Formula	Symmetry	Method	Result
URhIn<sub>5</sub> intermetallic	P4/mmm, tetragonal	DFT-r2SCAN	electron occupation of the 6d subshell per uranium atom 3.0; barycentre of the filled part of the U 6d band referenced to the Fermi energy -2.77 eV; electron occupation of the 5f subshell per uranium atom 3.0; barycentre of the filled part of the U 5f band referenced to the Fermi energy -0.90 eV; electron occupation of the 4d subshell per rhodium atom 8.4; barycentre of the filled part of the Rh 4d band referenced to the Fermi energy -2.54 eV
Al<sub>3</sub>Ga<sub>2</sub>Ag<sub>8</sub>	C2/m	DFT-r2SCAN	interband part of Im ε(ω) at a photon energy of 3 eV 11; interband part of Im ε(ω) at a photon energy of 5 eV 3.6
Hf7Mo	P4/mmm	DFT-HSE06	calculated energy gap 0.00 eV
ReTeS	F-43m	DFT-r2SCAN	shear modulus G 48.6 GPa; Young modulus 121 GPa; Poisson's ratio ν 0.25; mass density 8.82 g/cc; hydrostatic bulk modulus 80.3 GPa; universal anisotropy index A^U 0.10